Computed values

| crystal | symmetry | system | theory | result |
|---|---|---|---|---|
| Ba2CuO2F2 | I4/mmm | at 300 K | r2SCAN | ω at 50% κ<sub>ph</sub> accumulation 73 cm^-1; ω at 90% κ<sub>ph</sub> accumulation 271 cm^-1 |
| calcium copper oxide CaCuO<sub>2</sub> | Pmmn | - | HSE06+BSE | binding energy E<sub>b</sub> of the lowest-energy direct exciton 2.728 eV |
| francium cesium bromide FrCs<sub>3</sub>Br<sub>4</sub> | Cmmm | -2.25% biaxial strain in the (010) plane | r2SCAN | min. optical phonon freq. at Γ (imag. as negative) 21.11 cm^-1; average high-frequency dielectric constant 2.522; orientationally averaged refractive index in the long-wavelength limit 1.588 |
| rhodium zinc germanide Rh<sub>4</sub>Zn<sub>3</sub>Ge | I4/mmm | - | r2SCAN | DOS at the Fermi level 0.28 per eV per atom |